Calculated properties

Calculations on TaVSi6C8 (Pm) (+1.5% uniaxial strain along [100]) with MACE-MPA-0 (machine-learned potential) yield a ΔE vs. the undeformed cell of 2.357 meV per atom and a uniaxial normal stress (compression negative) of 4.535 GPa.
With r2SCAN meta-GGA, we obtain for OPdRb2Se (Imm2) (+1.8% [010]/[001] shear strain) a ΔE vs. the undeformed cell of 0.149 meV per atom and a σ_shear of 0.110 GPa.
Calculations on cotunnite HfO2 (Pnma) (under biaxial strain of -1.2% in the (001) plane) with r2SCAN+SOC yield a ΔE vs. the undeformed cell of 4.179 meV per atom and an average in-plane normal stress (+ tensile, − compressive) of -5.762 GPa.
With PET-MAD-S 1.6 (machine-learned potential), we obtain for NW2 (P6_3/mmc) (under biaxial strain of +3% in the (10-10) plane) a ΔE vs. the undeformed cell of 34.16 meV per atom and an average in-plane normal stress (+ tensile, − compressive) of 14.70 GPa.
Calculations on HZnOF (Pnma) (+3% shear strain between [100] and [010]) with DFT-LDA yield a ΔE vs. the undeformed cell of 0.862 meV per atom and a σ_shear of 1.026 GPa.
With rVV10, we obtain for CuAu-ordered AlCuSe2 (under uniaxial strain of -1.6% in the [110] direction) a ΔE vs. the undeformed cell of 0.409 meV per atom and a uniaxial normal stress (compression negative) of -0.377 GPa.
With r2SCAN meta-GGA, we obtain for CrSi2 (Fddd) (under biaxial strain of +1% in the (001) plane) a ΔE vs. the undeformed cell of 2.492 meV per atom and an average in-plane normal stress (+ tensile, − compressive) of 3.367 GPa.
With r2SCAN meta-GGA, we obtain for ordered Cs0.75Rb0.25Br (Cmmm) (under uniaxial strain of +1% in the [001] direction) a ΔE vs. the undeformed cell of 0.146 meV per atom and a uniaxial normal stress (compression negative) of 0.100 GPa.
Calculations on Br4I2K2Te (I4/m) (under biaxial strain of +3% in the (001) plane) with DFT (PBEsol) yield a ΔE vs. the undeformed cell of 2.156 meV per atom and an average in-plane normal stress (+ tensile, − compressive) of 0.288 GPa.
Calculations on HfZrS4 (P2/m) (-3% uniaxial strain along [010], other dimensions held) with SevenNet-0+D3(BJ) (machine-learned potential) yield a ΔE vs. the undeformed cell of 7.985 meV per atom and a uniaxial normal stress (compression negative) of -4.055 GPa.
Calculations on La2Ni4CuSi3 (P-4m2) (-1.5% biaxial strain in the (110) plane) with SevenNet-0 (machine-learned potential) yield a ΔE vs. the undeformed cell of 2.228 meV per atom and an average in-plane normal stress (+ tensile, − compressive) of -1.452 GPa.
With DFT (PBEsol), we obtain for Co5Zr (F-43m) (under uniaxial strain of -1.2% in the [111] direction) a ΔE vs. the undeformed cell of 1.342 meV per atom and a uniaxial normal stress (compression negative) of -2.897 GPa.
Calculations on BaLi2O4Ti (I-42m) (under uniaxial strain of +1.5% in the [001] direction) with rigid-ion Morse (force field) yield a ΔE vs. the undeformed cell of 0.810 meV per atom and a uniaxial normal stress (compression negative) of 1.272 GPa.
Calculations on HfSnS2Se2 (P-3m1) (-1.5% biaxial strain in the (0001) plane) with r2SCAN+D3(BJ) yield a ΔE vs. the undeformed cell of 5.625 meV per atom and an average in-plane normal stress (+ tensile, − compressive) of -2.500 GPa.
With GFN1-xTB (tight binding), we obtain for ordered Sn0.25Si0.25Ge0.5 (P3m1) (under uniaxial strain of +4.5% in the [1-100] direction) a ΔE vs. the undeformed cell of 11.43 meV per atom and a uniaxial normal stress (compression negative) of 3.242 GPa.
With DFT (PBEsol), we obtain for ScAgSSe (Cm) (-3% biaxial strain in the (010) plane) a ΔE vs. the undeformed cell of 14.52 meV per atom and an average in-plane normal stress (+ tensile, − compressive) of -3.993 GPa.